DFT results

HSE06+BSE gives CH3F2NOS (P-1) (+1% (100) biaxial strain) an electron–hole binding energy of the lowest direct excitonic state of 3.089 eV, a lowest bright exciton energy of 5.289 eV and a n_BSE(589 nm) of 1.574.
HSE06+BSE predicts that RbYbO2 (R-3m) has an electron–hole binding energy of the lowest direct excitonic state of 0.606 eV, a lowest bright exciton energy of 4.783 eV and a n_BSE(589 nm) of 1.936.